{"compound": "C14H28MnN2O12S2", "space_group": "P-1", "method": "r2SCAN+rVV10", "μ_0M [T]": 0.11}
{"compound": "Mn2Ni5As3", "space_group": "Cmc21", "method": "DFT-r2SCAN", "μ_0M [T]": 0.65, "spin polarization P at the Fermi energy [%]": -2}
{"compound": "RbCuRhCl6", "space_group": "C2", "method": "r2SCAN+rVV10", "μ_0M [T]": 0.048}
{"compound": "Sc11Mg9Zn4", "space_group": "Cmmm", "method": "DFT-r2SCAN", "μ_0M [T]": 0.002, "spin polarization P at the Fermi energy [%]": -7}